Calculated properties

Crystal, Space group, Functional, Largest atomic spin magnetic moment [μB]
Fr2MnI2Cl4, I4/mmm, MGGAC, 3.406